{"compound": "AcTa2O6", "space_group": "P4/mmm", "method": "r2SCAN+rVV10", "heat of formation [eV per atom]": -3.32}
{"compound": "ordered K0.5Na0.5GaH4", "space_group": "R-3m, no. 166", "method": "r²SCAN", "heat of formation [eV per atom]": -0.21}
{"compound": "Fe(BC4N4)2·2H2O", "space_group": "I-42d, no. 122", "method": "r2SCAN+rVV10", "heat of formation [eV per atom]": -0.08}
{"compound": "BiSbTe2S", "space_group": "R3m, no. 160", "method": "rev-vdW-DF2", "heat of formation [eV per atom]": -0.24}
{"compound": "Au3PdLiC6N6", "space_group": "P312, no. 149", "method": "vdW-DF3-opt2", "remark": "doubtful: it includes the strain energy of another functional's geometry", "heat of formation [eV per atom]": 0.36}
{"compound": "Sn3Co", "space_group": "P21/m, no. 11", "method": "r²SCAN", "heat of formation [eV per atom]": 0.14}
{"compound": "Ta3SeI3Br4", "space_group": "P3m1", "method": "r2SCAN+rVV10", "heat of formation [eV per atom]": -0.85}
{"compound": "YNa3P2O8", "space_group": "C2/m, no. 12", "method": "r2SCAN+D3(BJ)-ATM", "remark": "doubtful: it includes the strain energy of another functional's geometry", "heat of formation [eV per atom]": -2.81}
{"compound": "CaAu(SeO3)2", "space_group": "C2/c", "method": "r²SCAN", "heat of formation [eV per atom]": -1.21}
{"compound": "Mn3Au5", "space_group": "C2/m", "method": "r²SCAN", "heat of formation [eV per atom]": -0.26}
{"compound": "Sr2FeO4", "space_group": "I4/mmm", "method": "r²SCAN", "heat of formation [eV per atom]": -2.53}
{"compound": "Pt2Si", "space_group": "Fm-3m, no. 225", "lab value": "Pt2Si (I4/mmm): formation enthalpy = -213 kJ/mol, or -0.737 eV/atom (298 K)", "method": "RPA@r2SCAN", "remark": "doubtful: it includes the strain energy of another functional's geometry", "heat of formation [eV per atom]": -0.64}
{"compound": "A15 Mo3Al", "space_group": "Pm-3n", "method": "r2SCAN-L", "heat of formation [eV per atom]": -0.25}
{"compound": "MgLa2ZrO6", "space_group": "R-3", "method": "SCAN", "heat of formation [eV per atom]": -3.70}
{"compound": "Ag2NiO3", "space_group": "P-3m1", "method": "r2SCAN+U", "heat of formation [eV per atom]": -0.46}
{"compound": "SiC", "space_group": "P63/mmc, no. 194", "lab value": "SiC (phase not stated): formation enthalpy = -65.3 kJ/mol (298 K)", "method": "r2SCANh", "heat of formation [eV per atom]": 0.07}